DFT results

According to HSE06 hybrid DFT, ScBiAs2O8 (Pnc2) has a volume of the unit cell (24 atoms) of 285.3 Å³.
According to HISS, Sn4PbS2Se3 (Imm2) has a unit-cell volume of 544.2 Å³ and a number of atoms in the cell of 20.
At the PET-OMAD-S+D3(BJ) (machine-learned potential) level, In3GaSb4Se4Te8 (Pm) shows a unit cell volume of 533.7 Å³ and a number of formula units Z of 1.
According to MACE-MPA-0 (machine-learned potential), Cu2Ge (P4/nmm) has a unit-cell volume of 84.83 Å³ and a number of formula units Z of 2.